## alpha-Cs2MoO4
r²SCAN results
unit-cell volume: 650.2 Å³
number of formula units Z: 4

## ZrPdAuAl (Imm2)
PET-OMAD-S (machine-learned potential) results
cell volume V: 135.6 Å³
number of atoms in the cell: 8

## YInTa2O8 (P2)
GGA-PBEsol results
volume of the conventional unit cell: 148.7 Å³
number of formula units Z: 1
volume per atom: 12.39 Å³

## Ba3Hf2S7 (I4/mmm)
PET-OMat-S (machine-learned potential) results
conventional cell volume: 642.0 Å³
number of atoms in the cell: 24